Simulation summary

We ran r2SCAN + SOC on p-type carriers in ordered Sr0.75Ca0.25Se in P4/mmm, no. 123 and found that its 300 K Seebeck coefficient when doped to 1e+18 carriers per cubic centimeter is 501 μV/K, its 300 K Seebeck coefficient when doped to 1e+19 carriers per cubic centimeter is 305 μV/K, its 300 K Seebeck coefficient when doped to 1e+20 carriers per cubic centimeter is 130 μV/K and its 300 K Seebeck coefficient when doped to 1e+21 carriers per cubic centimeter is 36 μV/K.
When n-type carriers in AlPSe4 in P-42c, no. 112 is calculated with r2SCAN + SOC, the 300 K Seebeck coefficient when doped to 1e+18 carriers per cubic centimeter is -474 μV/K, the 300 K Seebeck coefficient when doped to 1e+19 carriers per cubic centimeter is -279 μV/K, the 300 K Seebeck coefficient when doped to 1e+20 carriers per cubic centimeter is -111 μV/K and the 300 K Seebeck coefficient when doped to 1e+21 carriers per cubic centimeter is -21 μV/K.
When holes in LaIrGe3 in I4mm is calculated with HSE06 + SOC, the 300 K Seebeck coefficient when doped to 1e+18 carriers per cubic centimeter is 1 μV/K, the 300 K Seebeck coefficient when doped to 1e+19 carriers per cubic centimeter is 1 μV/K, the 300 K Seebeck coefficient when doped to 1e+20 carriers per cubic centimeter is 1 μV/K and the 300 K Seebeck coefficient when doped to 1e+21 carriers per cubic centimeter is 2 μV/K.
When n-type carriers in InLaS3 in Pnma, no. 62 is calculated with HSE06 + SOC, the 300 K Seebeck coefficient when doped to 1e+18 carriers per cubic centimeter is -482 μV/K, the 300 K Seebeck coefficient when doped to 1e+19 carriers per cubic centimeter is -286 μV/K, the 300 K Seebeck coefficient when doped to 1e+20 carriers per cubic centimeter is -118 μV/K and the 300 K Seebeck coefficient when doped to 1e+21 carriers per cubic centimeter is -18 μV/K.
We ran HSE06 + SOC on electrons in Mg3[BPO4(OH)3]2·6H2O in P-1 and found that its 300 K Seebeck coefficient when doped to 1e+18 carriers per cubic centimeter is -409 μV/K, its 300 K Seebeck coefficient when doped to 1e+19 carriers per cubic centimeter is -218 μV/K and its 300 K Seebeck coefficient when doped to 1e+20 carriers per cubic centimeter is -71 μV/K.
When n-type carriers in Na3O4Sb in P2/c, no. 13 is calculated with r2SCAN + SOC, the 300 K Seebeck coefficient when doped to 1e+18 carriers per cubic centimeter is -378 μV/K, the 300 K Seebeck coefficient when doped to 1e+19 carriers per cubic centimeter is -190 μV/K and the 300 K Seebeck coefficient when doped to 1e+20 carriers per cubic centimeter is -57 μV/K.
We ran HSE06 + SOC on n-type carriers in ordered BaZr0.75Ti0.25O3 in P4/mmm, no. 123 and found that its 300 K Seebeck coefficient when doped to 1e+18 carriers per cubic centimeter is -469 μV/K, its 300 K Seebeck coefficient when doped to 1e+19 carriers per cubic centimeter is -271 μV/K and its 300 K Seebeck coefficient when doped to 1e+20 carriers per cubic centimeter is -86 μV/K.
We ran r2SCAN + SOC on p-type carriers in ordered W0.75Mo0.25Se1.5S0.5 in P3m1, no. 156 (remark: The undoped crystal's own electrons and holes change the coefficient by 10 μV/K or more up to 10¹⁸ per cm³ at 600 K and up to 10¹⁹ at 900 K, and the second set's often at heavier doping and lower temperature too. Those values, of which some even have their sign reversed, hang on the gap, and on giving electrons and holes the same relaxation time. r2SCAN usually makes a gap too narrow. HSE06 gives these bands a gap of 0.78 eV) and found that its 300 K Seebeck coefficient when doped to 1e+18 carriers per cubic centimeter is 526 μV/K, its 300 K Seebeck coefficient when doped to 1e+19 carriers per cubic centimeter is 328 μV/K, its 300 K Seebeck coefficient when doped to 1e+20 carriers per cubic centimeter is 137 μV/K and its 300 K Seebeck coefficient when doped to 1e+21 carriers per cubic centimeter is 29 μV/K.
We ran HSE06 + SOC on p-type carriers in CdMg2O3 in P-3m1, no. 164 and found that its 300 K Seebeck coefficient when doped to 1e+18 carriers per cubic centimeter is 787 μV/K, its 300 K Seebeck coefficient when doped to 1e+19 carriers per cubic centimeter is 589 μV/K, its 300 K Seebeck coefficient when doped to 1e+20 carriers per cubic centimeter is 392 μV/K and its 300 K Seebeck coefficient when doped to 1e+21 carriers per cubic centimeter is 199 μV/K.
We ran r2SCAN + SOC on n-type carriers in alpha-AgS2Sb in C2/c, no. 15 and found that its 300 K Seebeck coefficient when doped to 1e+18 carriers per cubic centimeter is -526 μV/K, its 300 K Seebeck coefficient when doped to 1e+19 carriers per cubic centimeter is -330 μV/K and its 300 K Seebeck coefficient when doped to 1e+20 carriers per cubic centimeter is -152 μV/K.
We ran HSE06 + SOC on p-type carriers in C8H8O4Zn in P-1, no. 2 (remark: The holes are so heavy that they may hop rather than move in bands, which the calculation assumes) and found that its 300 K Seebeck coefficient when doped to 1e+18 carriers per cubic centimeter is 717 μV/K, its 300 K Seebeck coefficient when doped to 1e+19 carriers per cubic centimeter is 518 μV/K, its 300 K Seebeck coefficient when doped to 1e+20 carriers per cubic centimeter is 320 μV/K and its 300 K Seebeck coefficient when doped to 1e+21 carriers per cubic centimeter is 119 μV/K.
We ran r2SCAN + SOC on n-type carriers in Ca2CuMg2P3 in P63/mmc, no. 194 (remark: The undoped crystal's own electrons and holes change the coefficient by 10 μV/K or more up to 10¹⁹ per cm³ at 900 K, and the second set's often at heavier doping and lower temperature too. Those values hang on the gap, and on giving electrons and holes the same relaxation time. r2SCAN usually makes a gap too narrow. HSE06 gives these bands a gap of 1.15 eV) and found that its 300 K Seebeck coefficient when doped to 1e+18 carriers per cubic centimeter is -508 μV/K, its 300 K Seebeck coefficient when doped to 1e+19 carriers per cubic centimeter is -312 μV/K, its 300 K Seebeck coefficient when doped to 1e+20 carriers per cubic centimeter is -132 μV/K and its 300 K Seebeck coefficient when doped to 1e+21 carriers per cubic centimeter is -44 μV/K.
We ran r2SCAN + SOC on p-type carriers in La2MgO6Pd in P21/c, no. 14 and found that its 300 K Seebeck coefficient when doped to 1e+18 carriers per cubic centimeter is 680 μV/K, its 300 K Seebeck coefficient when doped to 1e+19 carriers per cubic centimeter is 482 μV/K, its 300 K Seebeck coefficient when doped to 1e+20 carriers per cubic centimeter is 292 μV/K and its 300 K Seebeck coefficient when doped to 1e+21 carriers per cubic centimeter is 133 μV/K.
We ran HSE06 + SOC on p-type carriers in CaGeZn in P63/mmc, no. 194 and found that its 300 K Seebeck coefficient when doped to 1e+18 carriers per cubic centimeter is -32 μV/K, its 300 K Seebeck coefficient when doped to 1e+19 carriers per cubic centimeter is -26 μV/K and its 300 K Seebeck coefficient when doped to 1e+20 carriers per cubic centimeter is 34 μV/K.